Simulation summary

- zirconium nickel silicide ZrNi3Si2 [P6/mmm, #191]: AM05 (remark: doubtful) volume of the unit cell 76.23 Å³, number of atoms in the cell 6
- vanadium zinc antimonide V6ZnSb [Pm-3, #200]: hybrid DFT (HSE06) conventional cell volume (8 atoms) 111.7 Å³, volume per atom 13.97 Å³
- Ni10Al2Se3S [Amm2, #38]: rev-vdW-DF2 cell volume (32 atoms) 457.0 Å³
- manganese gallium arsenide Mn10Ga3As3 [P-62m, #189]: DFT-PBE conventional cell volume 220.8 Å³, number of atoms in the cell 16, volume per atom 13.80 Å³
- cobalt palladium copper germanide CoPd2CuGe2 [Pmn21, #31]: DFT (r2SCAN) volume of the unit cell 163.9 Å³, number of atoms in the cell 12
- La-Y-Al compound LaY4Al2 [R-3m, #166]: PET-OMat-S (machine-learned potential) unit cell volume (hexagonal axes, Z = 3) 593.0 Å³
- lithium yttrium lutetium arsenide Li6YLuAs4 [C2/m, #12]: DFT-PBEsol conventional cell volume 400.2 Å³, number of formula units Z 2
- W5TiNi2 [P-4m2]: r2SCAN+rVV10 unit cell volume (8 atoms) 115.8 Å³
- Cu2ScInO4 [R-3m]: hybrid DFT (HSE06) cell volume (hexagonal axes, 24 atoms) 317.8 Å³, volume per atom 13.24 Å³
- lanthanum molybdenum nitride La2Mo2N5 [P4/mmm, #123]: DFT (r2SCAN) unit cell volume (Z = 1) 122.1 Å³
- yttrium gallium aluminum nitride YGa4AlN6 [P3m1, #156]: MACE-MPA-0 (machine-learned potential) volume of the unit cell (12 atoms) 150.8 Å³, volume per atom 12.56 Å³
- barium gold aluminum germanide Ba2AuAl4Ge3 [P-4m2, #115]: DFT (r2SCAN) volume of the unit cell (Z = 1) 228.2 Å³
- Co-Ni compound Co2Ni3 [Immm, #71]: MEAM (force field) unit cell volume 109.9 Å³, number of formula units Z 2
- KBiOCl2 [Cmcm]: DFT (r2SCAN) volume of the conventional unit cell (Z = 4) 826.2 Å³
- LaMgB5O10 [P21/c, #14]: DFT (r2SCAN) conventional cell volume 635.8 Å³, number of atoms in the cell 68
- yttrium indium nitride YInN2 [C2/m, #12]: PET-OMAD-S (machine-learned potential) conventional cell volume (24 atoms) 323.9 Å³